[r2SCAN] Ca2Mg7Tc(CN2)10 (space group P-3m1): unit cell volume = 459.2 Å³, number of atoms in the cell = 40
[PBEsol] Sc2TiO5 (space group Cmc2_1): unit cell volume = 394.7 Å³, number of atoms in the cell = 32
[HSE06+D3] Sb2ScBiSe3Te3 (space group Pm): unit cell volume (Z = 2) = 593.1 Å³
[PBEsol] AmI3 (americium(III) iodide) (space group P6_3/m): unit cell volume (8 atoms) = 289.1 Å³
[r2SCAN] Sr3Ni6Zn2Ge (space group P-3m1): unit cell volume (Z = 1) = 230.2 Å³, volume per atom = 19.18 Å³
[HSE06] Na2ZnO2 (space group P2_1/c): unit cell volume = 262.0 Å³, number of atoms in the cell = 20, volume per atom = 13.10 Å³
[HSE06] GaAlP2 (space group C2/m): unit cell volume (16 atoms) = 332.8 Å³
[PBEsol] Ag2AlF5 (space group P4/mmm): unit cell volume (Z = 1) = 110.1 Å³, volume per atom = 13.76 Å³
[r2SCAN] AgIn2 (space group P4/mmm): unit cell volume (Z = 1) = 68.79 Å³
[PBEsol] SnSi2 (space group Fm-3m): unit cell volume (12 atoms) = 270.6 Å³
[r2SCAN] MgAl2SiN4 (space group Pmn2_1): unit cell volume = 167.7 Å³, number of atoms in the cell = 16
[PBEsol+D3(BJ)] MgZnGa4O8 (space group F-43m): unit cell volume = 584.7 Å³, number of formula units Z = 4, volume per atom = 10.44 Å³
[PBEsol] Ca3As2 (tricalcium diarsenide) (space group P-3m1): unit cell volume (5 atoms) = 135.6 Å³
[MEAM (force field)] Mn (manganese metal) (space group Fm-3m): unit cell volume = 50.07 Å³, number of atoms in the cell = 4
[PBE] K2OsH5Br (space group I4mm) (remark: not the ground state): unit cell volume = 329.9 Å³, number of formula units Z = 2
[HSE06] TlCuAu2S2 (space group C2/m): unit cell volume (Z = 2) = 322.6 Å³
[r2SCAN+rVV10] Pd2Bi5 (space group C2/c): unit cell volume (Z = 4) = 721.8 Å³
[PBE] Cd2Bi (space group P6/mmm): unit cell volume (3 atoms) = 80.89 Å³
[r2SCAN] W3B5 (space group P-62m): unit cell volume = 74.56 Å³, number of atoms in the cell = 8
[PBEsol] LiNbO3 (LN) (space group Amm2): unit cell volume = 122.7 Å³, number of formula units Z = 2
[HSE06] SrSi4O9 (space group C2): unit cell volume = 811.4 Å³, number of formula units Z = 4, volume per atom = 14.49 Å³
[PBE] VMo2Si6 (space group Fmmm): unit cell volume (Z = 4) = 481.2 Å³
[GFN1-xTB (tight binding)] In4AsP3 (space group P-43m): unit cell volume = 215.4 Å³, number of atoms in the cell = 8
[r2SCAN] hieratite (potassium silicofluoride): unit cell volume = 518.4 Å³, number of atoms in the cell = 36